Calculated properties

r2SCAN+rVV10 run on C12H16Br2CuN4O2 (P-1, triclinic) finished: elastic stiffness C24 = 0.5 GPa, elastic stiffness C25 = 2.4 GPa, elastic stiffness C26 = 1.1 GPa, elastic stiffness C34 = -3.0 GPa, elastic stiffness C35 = 2.8 GPa, elastic stiffness C36 = -1.9 GPa
r²SCAN run on LaBN2(1-10) slab (P-1, triclinic), N termination above B2N finished: surface energy σ = 1.08 J/m2
r2SCAN+rVV10 run on melt-quenched amorphous SiO2-B2O3 (molar ratio 95.8:4.2) (remark: a learned potential made the glass) finished: mass per unit volume = 2.164 g/cm³, Young's modulus E = 62.853 GPa, ⟨CN_cation⟩ = 3.917, average bond distance = 1.603 angstrom, formation energy per atom = -2.947 eV atom⁻¹
r2SCAN with spin–orbit coupling run on borcarite Ca4Mg[B4O6(OH)6](CO3)2, electrons finished: Seebeck coefficient at 300 K and a carrier concentration of 1e+18 cm⁻³ = -574 μV/K, Seebeck coefficient at 300 K and a carrier concentration of 1e+19 cm⁻³ = -377 μV/K, Seebeck coefficient at 300 K and a carrier concentration of 1e+20 cm⁻³ = -190 μV/K, Seebeck coefficient at 300 K and a carrier concentration of 1e+21 cm⁻³ = -35 μV/K
r²SCAN run on La2Pd6Ga (R-3m, rhombohedral) finished: average Bader charge of La = 1.59 e, average Bader charge of Pd = -0.59 e, average Bader charge of Ga = 0.38 e
HSE06 with spin–orbit coupling run on AlAs1−xSbx (x = 0.0625)/In0.3125Al0.1875Ga0.5As heterostructure (substrate: AlP0.5625Sb0.4375(001)) finished: conduction band offset Ec(In0.3125Al0.1875Ga0.5As) − Ec(AlAs0.9375Sb0.0625) = -0.249 eV, valence band offset Ev(AlAs0.9375Sb0.0625) − Ev(In0.3125Al0.1875Ga0.5As) = -0.329 eV, theoretical bandgap of AlAs0.9375Sb0.0625 = 1.750 eV, theoretical bandgap of In0.3125Al0.1875Ga0.5As = 1.172 eV
HSE06 with spin–orbit coupling run on Ba2ZnS3 (Pnma, orthorhombic), electrons finished: Seebeck coefficient at 300 K and a carrier concentration of 1e+18 cm⁻³ = -436 μV/K, Seebeck coefficient at 300 K and a carrier concentration of 1e+19 cm⁻³ = -244 μV/K, Seebeck coefficient at 300 K and a carrier concentration of 1e+20 cm⁻³ = -88 μV/K, Seebeck coefficient at 300 K and a carrier concentration of 1e+21 cm⁻³ = -26 μV/K
r²SCAN run on La3Si2 (P4/mbm) finished: T_Curie = 42 K, mean-field critical temperature = 59 K, Curie–Weiss temperature = 57 K, bandwidth of spin-wave excitations = 240 meV
r²SCAN run on Ca2Sn3O8 (C2/m), (100) surface, ending in Ca over 4 O, from the bulk band edges finished: surface EA = 1.26 eV
r²SCAN run on Ag2CdSiS4(120) slab (Pmn21, orthorhombic), Ag termination above S, Cd (out of CdS), S (out of CdS) and S finished: surface energy σ = 0.26 J/m2
r²SCAN run on CaPdGe (P-6m2) finished: enthalpy of formation = -0.77 eV atom⁻¹
r²SCAN run on Mn3Pd12Ga (P4/mmm, tetragonal) finished: Mn 3d PDOS at EF (states/eV/Mn atom) = 0.24, Pd 4d PDOS at EF (states/eV/Pd atom) = 0.90, Ga 4s PDOS at EF (states/eV/Ga atom) = 0.14, Ga 4p PDOS at EF (states/eV/Ga atom) = 0.24
r2SCAN+rVV10 run on F-43m BeSe(110) on R-3c Al2O3(01-12) finished: W_sep = 0.532 J/m2, smallest cross-interface atomic separation = 1.61 angstrom, dipole-induced potential shift at the interface = 1.27 eV
r²SCAN run on Ti29N31 (P4/mmm) finished: theoretical band-gap energy = 0.00 eV
r²SCAN run on Hf2TaCo2 (Immm, orthorhombic) finished: average volume per atom = 16.4 Å³ per atom
r²SCAN run on K2MgSiO4(010) slab (Pca21, orthorhombic) finished: surface energy σ = 1.32 J/m2
r²SCAN run on Ti5Rh6Pd (Immm, orthorhombic) finished: real part of the relative permittivity at 633 nm = 7.4, ε″(633 nm) = 25
r²SCAN run on La2Fe2S5 (Cmc21, orthorhombic) finished: average Bader volume per La atom = 20.2 Å^3, average Bader volume per Fe atom = 11.2 Å^3, average Bader volume per S atom = 24.7 Å^3
r²SCAN run on TaNb5Ru6 (Cmmm, orthorhombic) finished: enthalpy of formation = -0.27 eV atom⁻¹
r2SCAN+rVV10 with HSE06 band edges run on 1T-HfS2 (P-3m1), Ta on Hf's site finished: zero-phonon line energy E_ZPL for capture of a hole by the defect with charge 0 = 1.39 eV, Franck–Condon shift for hole capture at charge 0 = 0.28 eV, average phonon energy for hole capture in charge state 0 = 32 meV, S (Huang–Rhys, lower bound) for h⁺ capture at q = 0 = 8.6, classical activation energy for non-radiative capture of a hole by the defect with charge 0 = 1.10 eV, peak emission energy Eem for hole capture at charge 0 (if radiative) = 1.11 eV
r2SCAN+rVV10 run on film of Ge3N4(10-10) [P31c] on KMgF3(100) [Pm-3m] finished: W_sep = 0.890 J/m2, smallest cross-interface atomic separation = 1.83 angstrom, dipole-induced potential shift at the interface = 0.858 eV
r²SCAN run on CaRhPdGe2 (I-4m2, tetragonal) finished: small-sphere absorption in water over the 400–700 nm range = 23 μm²/μm³, small-sphere absorption in water over the 700–1350 nm range = 6.5 μm²/μm³
r2SCAN with HSE06 band edges run on AgBi3O2(PO4)2 (P1, triclinic), point defect Vac(Ag) (remark: further charges may be stable) finished: ZPL energy for electron capture by the 0 charge state = 2.56 eV, structural relaxation energy after a defect of charge 0 captures an electron = 1.06 eV, average phonon energy for electron capture in charge state 0 = 55 meV, classical barrier for nonradiative electron capture in the 0 charge state = 0.53 eV, PL peak position for radiative electron capture by the 0 charge state = 1.50 eV, spectral width of the emission at T = 300 K (e⁻ capture, initial q = 0) = 0.64 eV
GGA-PBEsol run on CaZn3Al (I4mm, tetragonal) finished: electronic density of states near the Fermi level (within about 0.4 eV) = 0.417 states/eV per atom